Q: What does HSE06 with spin-orbit coupling give for rhombohedral BaPH (R3m, no. 160)?
A: The overall uniaxial spin fraction at the conduction band minimum in HSE06 is 38 %, the E<sub>g</sub>^dir − E<sub>g</sub> (HSE06+SOC) is 0.48 eV and the valley splitting at the valence band maximum (HSE06) is 0.000 meV.